Simulation summary

At the DFT (r2SCAN) level, VInCu2Se4 [Ama2] shows a unit-cell volume of 794.6 Å³, a number of atoms in the cell of 32 and a volume per atom of 24.83 Å³.
At the PET-OMAD-S+D3(BJ) (machine-learned potential) level, Hf3TiS4Se4 [Cm] shows a unit-cell volume of 496.6 Å³ and a number of formula units Z of 2.
At the r²SCAN+rVV10 level, NiZnS2 [Pc] shows a unit-cell volume (16 atoms) of 291.5 Å³.
According to DFT (PBEsol), PtSrAs [P213] has a unit-cell volume of 280.4 Å³ and a number of atoms in the cell of 12.